- Z-phase TaCrN: SCAN cell volume 65.50 Å³, number of atoms in the cell 6, volume per atom 10.92 Å³
- GaB<sub>3</sub>AsBi<sub>3</sub> (space group Cm, no. 8): r2SCAN meta-GGA cell volume (Z = 2) 337.5 Å³, volume per atom 21.10 Å³
- AgZn<sub>2</sub>InS<sub>4</sub> (space group I-42m, no. 121): HSE06 hybrid DFT cell volume 355.4 Å³, number of formula units Z 2
- K<sub>3</sub>Co<sub>2</sub>NiF<sub>9</sub> (space group R-3m, no. 166): PBE+U cell volume (hexagonal axes, 45 atoms) 679.0 Å³, volume per atom 15.09 Å³
- Rb<sub>2</sub>CuTaS<sub>4</sub> (space group Fddd, no. 70): r2SCAN meta-GGA cell volume (Z = 8) 1828 Å³
- Pd<sub>2</sub>In<sub>3</sub> (space group P-3m1, no. 164): MACE-MPA-0 (machine-learned potential) cell volume (5 atoms) 103.2 Å³
- NaBa2MoO6 (space group Fm-3m): r2SCAN+U cell volume (Z = 4) 583.2 Å³
- SnZr3Ge4 (space group P-43m): MACE-MPA-0 (machine-learned potential) cell volume (Z = 1) 236.0 Å³